DFT results

NbTaLiKO6 (space group R3); LDA; unit cell volume (hexagonal axes) 355.9 Å³; number of formula units Z 3
In2PdLaSi (space group Imm2); r2SCAN+SOC; unit cell volume 221.8 Å³; number of atoms in the cell 10; volume per atom 22.18 Å³
Ga5N2P2As (space group Imm2); r²SCAN; unit cell volume (20 atoms) 332.4 Å³
Al3RuNi2 (space group P-3m1); PBEsol; unit cell volume (6 atoms) 73.61 Å³; volume per atom 12.27 Å³
Be2LiSiGe (space group P4/nmm); LDA; unit cell volume (Z = 2) 135.1 Å³
AuLi2As (space group Cmcm); PET-MAD-S 1.6 (machine-learned potential); unit cell volume (16 atoms) 280.7 Å³
Co6MoTi (space group P-6m2); PBEsol; unit cell volume 88.57 Å³; number of formula units Z 1
inverse Heusler GaCoFe2; r²SCAN; unit cell volume 188.0 Å³; number of formula units Z 4
In2Sn3S3Te3 (space group R3m); rVV10; unit cell volume (hexagonal axes) 961.5 Å³; number of formula units Z 3
beta-Sn-type indium antimonide; r2SCAN+D3(BJ); unit cell volume (Z = 2) 107.9 Å³; volume per atom 26.98 Å³
TaW2HfC4 (space group C2/m); PBEsol; unit cell volume 173.4 Å³; number of atoms in the cell 16; volume per atom 10.84 Å³
NbRhNi (space group Amm2); r²SCAN; unit cell volume 168.4 Å³; number of formula units Z 4
LiSn2I5 (space group C2); optB88-vdW; unit cell volume 651.9 Å³; number of formula units Z 2
Ir2Cr (space group Immm); r²SCAN; unit cell volume 82.50 Å³; number of formula units Z 2
Ba2Sr6Ti5Re3O24 (space group C2/m); r2SCAN+U; unit cell volume (80 atoms) 989.6 Å³
Cs2KIrO6 (space group Fm-3m); r²SCAN; unit cell volume (40 atoms) 730.2 Å³